r2SCAN+rVV10 predicts that triclinic In₂Ti₄O₉ in No. 2 has a cell volume (Z = 2) of 409.2 Å³. HSE06 predicts that cubic AgTl₂AlF₆ in No. 225 has a cell volume V of 635.4 Å³, a number of formula units Z of 4 and a volume per atom of 15.89 Å³. PBEsol gives SiGe in P-6m2 a cell volume V of 84.95 Å³, a number of formula units Z of 2 and a volume per atom of 21.24 Å³. MACE-MPA-0 (machine-learned potential) predicts that orthorhombic Co₅CuSn₂ in No. 25 has a unit cell volume of 105.3 Å³, a number of formula units Z of 1 and a volume per atom of 13.16 Å³.